Computed values

| crystal | symmetry | functional | result |
|---|---|---|---|
| Al2 Pd5 | #62 | r2SCAN | energy above hull 0.0 meV/atom; cohesive energy 4.69 eV/atom; states at Fermi level 0.26 per eV per atom; unenhanced Sommerfeld coefficient 4.34 mJ/(mol K²); density 9.62 g/cm³ |
| Ag2 Au3 Ge1 | #65 | r2SCAN | energy above hull 107 meV/atom; cohesive energy 3.27 eV/atom; states at Fermi level 0.30 per eV per atom; unenhanced Sommerfeld coefficient 4.32 mJ/(mol K²); density 13.77 g/cm³; formation energy with spin-orbit coupling 0.054 eV/atom |
| FePd6Cu3 | P21/m | r2SCAN | energy above hull 37 meV/atom; cohesive energy 4.21 eV/atom; states at Fermi level 0.41 per eV per atom; unenhanced Sommerfeld coefficient 9.6 mJ/(mol K²); density 10.65 g/cm³ |
| CrRh2Pd | P4/mmm | r2SCAN | energy above hull 64 meV/atom; cohesive energy 4.71 eV/atom; states at Fermi level 0.92 per eV per atom; unenhanced Sommerfeld coefficient 8.68 mJ/(mol K²); density 10.93 g/cm³ |
| Y2RhSb | Amm2 | r2SCAN | energy above hull 108 meV/atom; cohesive energy 5.09 eV/atom; states at Fermi level 0.30 per eV per atom; unenhanced Sommerfeld coefficient 2.84 mJ/(mol K²); density 6.87 g/cm³; formation energy with spin-orbit coupling -1.028 eV/atom |
| Mn2 Si1 Ti1 | #225 | r2SCAN | energy above hull 90 meV/atom; cohesive energy 4.36 eV/atom; states at Fermi level 0.64 per eV per atom; unenhanced Sommerfeld coefficient 6.00 mJ/(mol K²); density 6.49 g/cm³ |
| Cu1 S4 Sc1 Ti1 | #74 | r2SCAN | energy above hull 0.0 meV/atom; cohesive energy 5.01 eV/atom; states at Fermi level 0.03 per eV per atom; unenhanced Sommerfeld coefficient 0.49 mJ/(mol K²); density 3.58 g/cm³ |
| Ca2Co2Ge2C | C2/m | r2SCAN | energy above hull 39 meV/atom; cohesive energy 4.54 eV/atom; states at Fermi level 0.43 per eV per atom; unenhanced Sommerfeld coefficient 7.07 mJ/(mol K²); density 5.09 g/cm³ |
| Al3 Mn1 Si2 Y3 | #189 | r2SCAN | energy above hull 0.0 meV/atom; cohesive energy 4.64 eV/atom; states at Fermi level 0.39 per eV per atom; unenhanced Sommerfeld coefficient 8.28 mJ/(mol K²); density 4.35 g/cm³ |
| Ag2 Cl6 Li1 Zn1 | #1 | r2SCAN | energy above hull 45 meV/atom; cohesive energy 2.74 eV/atom; states at Fermi level 0.31 per eV per atom; unenhanced Sommerfeld coefficient 7.4 mJ/(mol K²); density 3.65 g/cm³ |
| ordered MgIn₀.₅Ga₀.₅ | #225 | r2SCAN | energy above hull 64 meV/atom; cohesive energy 2.26 eV/atom; states at Fermi level 0.28 per eV per atom; unenhanced Sommerfeld coefficient 1.30 mJ/(mol K²); density 4.64 g/cm³ |
| SrCaRu2O6 | Pmc21 | r2SCAN | energy above hull 11 meV/atom; cohesive energy 5.40 eV/atom; states at Fermi level 0.29 per eV per atom; unenhanced Sommerfeld coefficient 6.9 mJ/(mol K²); density 6.01 g/cm³ |